Computed values

At the r2SCAN+U level, CoTiRuO6 (space group P-31c) shows an energy above hull of 95 meV/atom, a states at Fermi level of 0.29 per eV per atom, an unenhanced Sommerfeld coefficient of 6.12 mJ/(mol K²) and a density of 5.39 g/cm³. At the r2SCAN level, Pd7Ga3 (space group C2/m) shows an energy above hull of 1 meV/atom, a cohesive energy of 4.31 eV/atom, a states at Fermi level of 0.28 per eV per atom, an unenhanced Sommerfeld coefficient of 6.6 mJ/(mol K²) and a density of 10.82 g/cm³.